Formula  Space group  Functional  Result
cubic Ta3Pd  Pm-3n, cubic  r2SCAN  unit cell volume (8 atoms) 137.8 Å³
orthorhombic Rb2AlH2F3  Cmmm, orthorhombic  r2SCAN  unit cell volume 288.6 Å³; number of formula units Z 2
monoclinic Hf2CoNi3Si4  Cm, monoclinic  PBEsol  unit cell volume (20 atoms) 263.3 Å³; volume per atom 13.17 Å³
orthorhombic CsY2H7  Cmmm, orthorhombic  SevenNet-l3i5 (machine-learned potential)  unit cell volume 334.8 Å³; number of atoms in the cell 20
C6H2Br2N2O  P212121  HSE06+D3  unit cell volume 768.6 Å³; number of atoms in the cell 52
rhombohedral BaMnO2  R-3m, rhombohedral  r²SCAN+U  unit cell volume (hexagonal axes, 12 atoms) 185.3 Å³
trigonal Cu2In3  P-3m1, trigonal  r2SCAN  unit cell volume 96.25 Å³; number of atoms in the cell 5
cubic Zr3N4  I-43d, cubic  r²SCAN+D3(BJ)-ATM  unit cell volume (Z = 4) 440.4 Å³; volume per atom 15.73 Å³
Sc3Ga3AlN7  Cm  r2SCAN  unit cell volume 286.7 Å³; number of formula units Z 2
triclinic W2MoTeO12  P1, triclinic  PBEsol  unit cell volume 212.8 Å³; number of atoms in the cell 16; volume per atom 13.30 Å³
rhombohedral AlInGa2O6  R3, rhombohedral  revPBE  unit cell volume (hexagonal axes) 320.5 Å³; number of formula units Z 3
tetragonal Nb4VRu5  P4/mmm, tetragonal  GAM  unit cell volume (10 atoms) 154.9 Å³
cubic Rb2SiH6  Fm-3m, cubic  r2SCAN  unit cell volume (Z = 4) 532.3 Å³; volume per atom 14.78 Å³
orthorhombic SrLuCuS3  Cmcm, orthorhombic  r2SCAN  unit cell volume (Z = 4) 506.1 Å³
chalcopyrite-type ZnGeP2  -  r²SCAN+rVV10  unit cell volume (Z = 4) 315.4 Å³
hexagonal Na3Bi  P63/mmc, hexagonal  PET-MAD-S 1.6 (machine-learned potential)  unit cell volume 233.2 Å³; number of formula units Z 2